Q: What does PBEsol give for SrPb3 [Pm-3m]?
A: The cell volume V (4 atoms) is 120.6 Å³.